We ran r2SCAN+rVV10 on ClF3 [Pnma] and found that its cell volume V (Z = 4) is 221.1 Å³ and its volume per atom is 13.82 Å³.
We ran DFT-PBE on strontium niobium oxide (SrNbO3) [P4/mbm] and found that its cell volume V is 134.0 Å³ and its number of formula units Z is 2.
When CuC3Te [P-3m1] is calculated with r2SCAN+rVV10, the cell volume V (10 atoms) is 163.2 Å³ and the volume per atom is 16.32 Å³.
We ran MACE-MPA-0 (machine-learned potential) on Zr2NbC2N [I4/mmm] and found that its cell volume V is 148.1 Å³ and its number of atoms in the cell is 12.
We ran DFT-r2SCAN on intermetallic Ca3Ni6Cu2Al [R-3m] and found that its cell volume V (hexagonal axes, 36 atoms) is 536.4 Å³.
When hafnium titanium nitride (HfTi3N4) [Cmmm] is calculated with DFT-PBEsol, the cell volume V is 157.9 Å³ and the number of formula units Z is 2.
We ran DFT-r2SCAN on silver palladium chloride (Ag2PdCl6) [C2/m] and found that its cell volume V (18 atoms) is 433.1 Å³.
We ran DFT-r2SCAN on magnesium tin fluoride (MgSn2F6) [P21/c] and found that its cell volume V is 342.9 Å³, its number of formula units Z is 2 and its volume per atom is 19.05 Å³.
We ran DFT-PBEsol on intermetallic WMo5 [C2/m] and found that its cell volume V (12 atoms) is 184.7 Å³ and its volume per atom is 15.39 Å³.
We ran SevenNet-l3i5 (machine-learned potential) on palladium nickel germanide (PdNiGe2) [Pmn21] and found that its cell volume V (Z = 2) is 120.9 Å³ and its volume per atom is 15.12 Å³.
We ran DFT-r2SCAN on ruthenium silicide (RuSi2) [Fm-3m] and found that its cell volume V is 179.7 Å³ and its number of formula units Z is 4.
When barium strontium silicide (BaSrSi) [F-43m] is calculated with DFT-HSE06, the cell volume V (Z = 4) is 481.2 Å³.
We ran PET-OMAD-S (machine-learned potential) on indium gallium phosphide (InGaP2) [C2/m] and found that its cell volume V is 146.8 Å³, its number of formula units Z is 2 and its volume per atom is 18.35 Å³.
When cesium hafnium fluoride (Cs2HfF6) [P-3m1] is calculated with DFT-r2SCAN, the cell volume V is 175.4 Å³, the number of atoms in the cell is 9 and the volume per atom is 19.48 Å³.
We ran DFT-r2SCAN on Sr2CdSeO6 [Fm-3m] and found that its cell volume V is 513.5 Å³ and its number of formula units Z is 4.
When Sr2Si5N8 [Pmn21] is calculated with DFT-r2SCAN, the cell volume V (30 atoms) is 363.9 Å³.
When cadmium titanium phosphide (CdTiP2) [R3m] is calculated with DFT-PBEsol, the cell volume V (hexagonal axes, 12 atoms) is 273.2 Å³.
When lead iron vanadium oxide (PbFeVO5) [C2/m] is calculated with PBE+U, the cell volume V (32 atoms) is 474.9 Å³.
When titanium niobium silicide (TiNbSi2) [Cmmm] is calculated with PET-OMAD-S (machine-learned potential), the cell volume V (8 atoms) is 119.8 Å³.
When CaSbI [Fmmm] is calculated with DFT-PBE, the cell volume V (Z = 8) is 818.4 Å³.
When Ta4Ge3P [C2] is calculated with OFR2, the cell volume V (16 atoms) is 272.7 Å³ and the volume per atom is 17.04 Å³.
When Hf2Mo2CN2 [Imm2] is calculated with HISS, the cell volume V is 168.0 Å³, the number of atoms in the cell is 14 and the volume per atom is 12.00 Å³.
When magnesium cadmium beryllium telluride (MgCdBe2Te4) [I-4] is calculated with r2SCAN+rVV10, the cell volume V is 441.4 Å³, the number of formula units Z is 2 and the volume per atom is 27.59 Å³.
When Y2PdAg [Amm2] is calculated with DFT-r2SCAN, the cell volume V is 187.5 Å³, the number of formula units Z is 2 and the volume per atom is 23.43 Å³.
When ZnBe2O3 [Imm2] is calculated with r2SCANh, the cell volume V (12 atoms) is 97.92 Å³ and the volume per atom is 8.160 Å³.
We ran r2SCAN+rVV10 on barium gold arsenide (BaAuAs2) [Cmcm] and found that its cell volume V is 395.4 Å³ and its number of atoms in the cell is 16.
When V2RuAg [I-4m2] is calculated with DFT-r2SCAN, the cell volume V (8 atoms) is 115.6 Å³ and the volume per atom is 14.45 Å³.
We ran DFT-PBEsol on SnPb2SiCGe3 [Amm2] and found that its cell volume V is 392.3 Å³ and its number of formula units Z is 2.
When Rb2ThPbSeS3 [Pm] is calculated with r2SCANh+SOC, the cell volume V is 248.7 Å³ and the number of formula units Z is 1.
We ran SevenNet-0 (machine-learned potential) on Mn3S2Te [P3m1] (remark: not the ground state) and found that its cell volume V is 151.7 Å³, its number of atoms in the cell is 6 and its volume per atom is 25.28 Å³.
We ran r2SCAN+U on BeCr2O7 [P42/m] and found that its cell volume V is 498.2 Å³, its number of atoms in the cell is 20 and its volume per atom is 24.91 Å³.
When K2C2O4 [Pbam] is calculated with r2SCAN+rVV10, the cell volume V (16 atoms) is 221.0 Å³.